Computed values

In2Ag3La (C2/m, monoclinic) / DFT-r2SCAN / unscreened plasma frequency: 3.31 eV / root-mean-square Fermi velocity: 5.23 ×10⁵ m/s / resistivity–mean free path product (ρλ): 25.4 ×10⁻¹⁶ Ω m² / minimum plasma frequency: 2.68 eV / largest intraband plasma frequency: 3.93 eV / ρλ along the most favorable axis: 19.2 ×10⁻¹⁶ Ω m²